DFT-HSE06 gives SnGe₂ (Imm2) a cell volume (Z = 4) of 320.9 Å³.